First-principles data

Within r2SCAN+rVV10, Rb2ThAu6 in P1 (no spin) is found to have a formation enthalpy of -0.31 eV atom⁻¹.

Within SevenNet-l3i5 (machine-learned potential), MoNi3 in P63/mmc is found to have a formation enthalpy of -0.09 eV atom⁻¹.

LaBi6Se2 in P-3m1 was studied in r2SCAN+rVV10, where its formation enthalpy equals -0.63 eV atom⁻¹.

Within r2SCAN0, Cr₂₃C₆ in Fm3̄m is found to have a formation enthalpy of 0.20 eV atom⁻¹. When Cr23C6 (Fm-3m) is measured, the formation enthalpy is -341 kJ/mol, or -0.122 eV/atom (298.15 K, oxygen-saturated carbide, third-law CO equilibrium).

SrZnSi in P6₃/mmc was studied in DFT-LDA, where its formation enthalpy equals -0.47 eV atom⁻¹.

Ta₂Al₃In in Fmmm was studied in GGA-PBEsol, where its formation enthalpy equals 0.14 eV atom⁻¹.

Within r2SCAN meta-GGA, YPd4In6 in P-6m2 (no spin) is found to have a formation enthalpy of -0.57 eV atom⁻¹.

Within HSE06 hybrid DFT, AgCu5 in R32 (remark: doubtful: it includes the strain energy of another functional's geometry) is found to have a formation enthalpy of 0.07 eV atom⁻¹.

NaGdAs2O7 in C2 was studied in r2SCAN meta-GGA, where its formation enthalpy equals -2.12 eV atom⁻¹.

WMoPt₂ in Pmm2 was studied in GGA-PBEsol, where its formation enthalpy equals -0.32 eV atom⁻¹.

Within r2SCAN meta-GGA, Y₆PtAs₂S₃ in C2/m is found to have a formation enthalpy of -1.95 eV atom⁻¹.

Within rev-vdW-DF2, Ca₂Pd₂Zn in Immm (remark: doubtful: it includes the strain energy of another functional's geometry) is found to have a formation enthalpy of -0.68 eV atom⁻¹.